r2SCAN gives Be4WN4 (P3m1) a total spin moment of 0.00 μB/formula unit. r2SCAN gives Mo3AlGe4Si (C2) a net moment per formula unit of 0.00 μB. r2SCAN gives Co3Pt5 (Cmmm) a total magnetization per formula unit of 8.22 μ_B. r2SCAN gives AuBe (Cmcm) a total magnetic moment per formula unit of 0.00 μB. r²SCAN+rVV10 predicts that CdI2-type vanadium diiodide has a net magnetisation of 0.00 μB per formula unit. r2SCAN gives huntite-type YGa3(BO3)4 (R32) a magnetic moment of 0.00 μB/formula unit. r2SCAN predicts that A-gadolinium oxide (remark: other calculations of this phase find no net moment) has a total magnetic moment of 14.0 μB/formula unit. PBE predicts that Zr2MnNi3 (P6_3/mmc) has a total spin moment of 0.00 μB per formula unit. HISS predicts that Hf2FeCo3 (P6_3/mmc) (remark: another spin order may be lower) has a total spin moment of 6.74 μB/formula unit. r2SCAN gives La4InAl3 (Amm2) a total spin moment of 0.00 μB/formula unit. HSE06 gives ZrVN2 (P-3m1) (remark: another spin order may be lower) a total spin moment per formula unit of 1.55 μB. r2SCAN gives Sm2MgGe2 (P4/mbm) (remark: 4f moments left out) a total magnetic moment of 0.00 μB per formula unit.